Simulation summary

Hf3O (No. 167); r²SCAN; Hf 5d PDOS at E_F (states/eV/Hf atom) 0.30; O 2p PDOS at E_F (states/eV/O atom) 0.023
IrTa2Ti (No. 40); r²SCAN; Ti 3d PDOS at E_F (states/eV/Ti atom) 0.71; Ta 5d PDOS at E_F (states/eV/Ta atom) 0.57; Ir 5d PDOS at E_F (states/eV/Ir atom) 0.34
Zn6AuCa2 (No. 164); r²SCAN; Ca 3d PDOS at E_F (states/eV/Ca atom) 0.67; Au 5d PDOS at E_F (states/eV/Au atom) 0.085; Zn 3d PDOS at E_F (states/eV/Zn atom) 0.008
Au4Sr3 (No. 148); r²SCAN; Sr 4d PDOS at E_F (states/eV/Sr atom) 0.49; Au 5d PDOS at E_F (states/eV/Au atom) 0.034
Rh4WLi3 (No. 139); r²SCAN; W 5d PDOS at E_F (states/eV/W atom) 0.42; Rh 4d PDOS at E_F (states/eV/Rh atom) 0.41
Ca4BaSi3 (No. 123); r²SCAN; Ba 5d PDOS at E_F (states/eV/Ba atom) 0.28; Ca 3d PDOS at E_F (states/eV/Ca atom) 0.39; Si 3p PDOS at E_F (states/eV/Si atom) 0.47
Pt6Ba2SbP (No. 12); r²SCAN; Ba 5d PDOS at E_F (states/eV/Ba atom) 0.26; Pt 5d PDOS at E_F (states/eV/Pt atom) 0.28; Sb 5s PDOS at E_F (states/eV/Sb atom) 0.046; Sb 5p PDOS at E_F (states/eV/Sb atom) 0.38; P 3p PDOS at E_F (states/eV/P atom) 0.24
NiCoTi4 (No. 123); r²SCAN; Ti 3d PDOS at E_F (states/eV/Ti atom) 0.71; Co 3d PDOS at E_F (states/eV/Co atom) 0.32; Ni 3d PDOS at E_F (states/eV/Ni atom) 0.46
Ti6As2O (No. 12); r²SCAN; Ti 3d PDOS at E_F (states/eV/Ti atom) 0.88; As 4s PDOS at E_F (states/eV/As atom) 0.008; As 4p PDOS at E_F (states/eV/As atom) 0.051; O 2p PDOS at E_F (states/eV/O atom) 0.048
Sn2Rh2Sr (No. 129); r²SCAN; Sr 4d PDOS at E_F (states/eV/Sr atom) 0.41; Rh 4d PDOS at E_F (states/eV/Rh atom) 0.46; Sn 5s PDOS at E_F (states/eV/Sn atom) 0.043; Sn 5p PDOS at E_F (states/eV/Sn atom) 0.44
skutterudite-type NiSb3; r²SCAN; Ni 3d PDOS at E_F (states/eV/Ni atom) 0.77; Sb 5s PDOS at E_F (states/eV/Sb atom) 0.11; Sb 5p PDOS at E_F (states/eV/Sb atom) 0.43
Pd2Ni2Ti2HfAs4 (No. 6); r²SCAN; Hf 5d PDOS at E_F (states/eV/Hf atom) 0.16; Ti 3d PDOS at E_F (states/eV/Ti atom) 0.37; Ni 3d PDOS at E_F (states/eV/Ni atom) 0.16; Pd 4d PDOS at E_F (states/eV/Pd atom) 0.063; As 4s PDOS at E_F (states/eV/As atom) 0.005; As 4p PDOS at E_F (states/eV/As atom) 0.065
InSr3P (No. 12); r2SCAN+rVV10; Sr 4d PDOS at E_F (states/eV/Sr atom) 0.26; In 5s PDOS at E_F (states/eV/In atom) 0.010; In 5p PDOS at E_F (states/eV/In atom) 0.68; P 3p PDOS at E_F (states/eV/P atom) 0.062
Zr2Ru5SnSi2 (P4/mbm); r²SCAN; Zr 4d PDOS at E_F (states/eV/Zr atom) 0.22; Ru 4d PDOS at E_F (states/eV/Ru atom) 0.27; Sn 5s PDOS at E_F (states/eV/Sn atom) 0.004; Sn 5p PDOS at E_F (states/eV/Sn atom) 0.033; Si 3p PDOS at E_F (states/eV/Si atom) 0.082
Pt13La3B2 (No. 191); r²SCAN; La 5d PDOS at E_F (states/eV/La atom) 0.19; La 4f PDOS at E_F (states/eV/La atom) 0.039; Pt 5d PDOS at E_F (states/eV/Pt atom) 0.84; B 2p PDOS at E_F (states/eV/B atom) 0.15
SnAg2Sb (No. 12); r²SCAN; Ag 4d PDOS at E_F (states/eV/Ag atom) 0.049; Sn 5s PDOS at E_F (states/eV/Sn atom) 0.072; Sn 5p PDOS at E_F (states/eV/Sn atom) 0.42; Sb 5s PDOS at E_F (states/eV/Sb atom) 0.041; Sb 5p PDOS at E_F (states/eV/Sb atom) 0.42
Ga3CuIr4La2 (No. 115); r²SCAN; La 5d PDOS at E_F (states/eV/La atom) 0.41; La 4f PDOS at E_F (states/eV/La atom) 0.057; Ir 5d PDOS at E_F (states/eV/Ir atom) 0.34; Cu 3d PDOS at E_F (states/eV/Cu atom) 0.10; Ga 4s PDOS at E_F (states/eV/Ga atom) 0.056; Ga 4p PDOS at E_F (states/eV/Ga atom) 0.37
BiAuPd2 (No. 225); r²SCAN; Pd 4d PDOS at E_F (states/eV/Pd atom) 0.24; Au 5d PDOS at E_F (states/eV/Au atom) 0.085; Bi 6s PDOS at E_F (states/eV/Bi atom) 0.047; Bi 6p PDOS at E_F (states/eV/Bi atom) 0.43
CrMo14W (No. 123); r²SCAN; W 5d PDOS at E_F (states/eV/W atom) 0.30; Mo 4d PDOS at E_F (states/eV/Mo atom) 0.43; Cr 3d PDOS at E_F (states/eV/Cr atom) 0.67
SrAu5Si2Bi (No. 123); r²SCAN; Sr 4d PDOS at E_F (states/eV/Sr atom) 0.39; Au 5d PDOS at E_F (states/eV/Au atom) 0.098; Si 3p PDOS at E_F (states/eV/Si atom) 0.44; Bi 6s PDOS at E_F (states/eV/Bi atom) 0.008; Bi 6p PDOS at E_F (states/eV/Bi atom) 0.77
Zn2Pd3Mn (No. 65); r²SCAN; Mn 3d PDOS at E_F (states/eV/Mn atom) 0.14; Pd 4d PDOS at E_F (states/eV/Pd atom) 0.081; Zn 3d PDOS at E_F (states/eV/Zn atom) 0.005
Sn7Mn8La21C12 (No. 225); r²SCAN; La 5d PDOS at E_F (states/eV/La atom) 0.92; La 4f PDOS at E_F (states/eV/La atom) 0.075; Mn 3d PDOS at E_F (states/eV/Mn atom) 0.74; Sn 5s PDOS at E_F (states/eV/Sn atom) 0.007; Sn 5p PDOS at E_F (states/eV/Sn atom) 0.25; C 2p PDOS at E_F (states/eV/C atom) 0.19
Ga3Gd5 (No. 130); r²SCAN; Gd 5d PDOS at E_F (states/eV/Gd atom) 0.80; Gd 4f PDOS at E_F (states/eV/Gd atom) 0.026; Ga 4s PDOS at E_F (states/eV/Ga atom) 0.013; Ga 4p PDOS at E_F (states/eV/Ga atom) 0.39
Al2Au3CuZr2 (No. 156); r²SCAN; Zr 4d PDOS at E_F (states/eV/Zr atom) 1.09; Cu 3d PDOS at E_F (states/eV/Cu atom) 0.12; Au 5d PDOS at E_F (states/eV/Au atom) 0.15; Al 3p PDOS at E_F (states/eV/Al atom) 0.47
ZrMn4P2 (P42/mnm); r²SCAN; Zr 4d PDOS at E_F (states/eV/Zr atom) 0.54; Mn 3d PDOS at E_F (states/eV/Mn atom) 0.90; P 3p PDOS at E_F (states/eV/P atom) 0.081
PdNi2CoN (No. 123); r²SCAN; Co 3d PDOS at E_F (states/eV/Co atom) 1.13; Ni 3d PDOS at E_F (states/eV/Ni atom) 1.01; Pd 4d PDOS at E_F (states/eV/Pd atom) 0.54; N 2p PDOS at E_F (states/eV/N atom) 0.21
Y6GeAs2Te3 (No. 12); r2SCAN+rVV10; Te 5p PDOS at E_F (states/eV/Te atom) 0.076
In3Zn2Ba3 (No. 63); r²SCAN; Ba 5d PDOS at E_F (states/eV/Ba atom) 0.66; Zn 3d PDOS at E_F (states/eV/Zn atom) 0.008; In 5s PDOS at E_F (states/eV/In atom) 0.028; In 5p PDOS at E_F (states/eV/In atom) 0.59
Ru2MgTlO8 (No. 12); r²SCAN; Tl 6s PDOS at E_F (states/eV/Tl atom) 0.059; Tl 6p PDOS at E_F (states/eV/Tl atom) 0.059; Ru 4d PDOS at E_F (states/eV/Ru atom) 0.66; O 2p PDOS at E_F (states/eV/O atom) 0.26
Ir2RhHf4 (No. 166); r²SCAN; Hf 5d PDOS at E_F (states/eV/Hf atom) 0.64; Rh 4d PDOS at E_F (states/eV/Rh atom) 0.73; Ir 5d PDOS at E_F (states/eV/Ir atom) 0.23
ordered Hf0.5Zr1.5Si (No. 42); r²SCAN; Hf 5d PDOS at E_F (states/eV/Hf atom) 0.55; Zr 4d PDOS at E_F (states/eV/Zr atom) 0.54; Si 3p PDOS at E_F (states/eV/Si atom) 0.092
HfV2B4 (Immm); r²SCAN; Hf 5d PDOS at E_F (states/eV/Hf atom) 0.13; V 3d PDOS at E_F (states/eV/V atom) 0.49; B 2p PDOS at E_F (states/eV/B atom) 0.043